Calculated properties

Tersoff (force field) predicts that OZn in P3m1, No. 156 has a cell volume (10 atoms) of 117.9 Å³.
rVV10 predicts that PPb in C2/m, No. 12 has a cell volume of 654.1 Å³ and a number of formula units Z of 12.
PBEsol predicts that GaInS6Sc2 in P-6m2, No. 187 has a cell volume of 216.3 Å³, a number of formula units Z of 1 and a volume per atom of 21.63 Å³.
HSE06 predicts that In2Ga2PSbN2 in Pm has a cell volume of 153.4 Å³, a number of atoms in the cell of 8 and a volume per atom of 19.17 Å³.
r²SCAN gives B6MoV2 in P6/mmm, No. 191 a cell volume (Z = 1) of 72.90 Å³.
r²SCAN gives KPdPuS3 in Cmcm, No. 63 a cell volume of 579.6 Å³ and a number of atoms in the cell of 24.
r2SCAN+rVV10 predicts that S2V in P63/mmc, No. 194 has a cell volume of 209.6 Å³, a number of atoms in the cell of 12 and a volume per atom of 17.47 Å³.
PBEsol predicts that Au2CaGa2Sr in P-3m1, No. 164 has a cell volume (6 atoms) of 134.2 Å³ and a volume per atom of 22.36 Å³.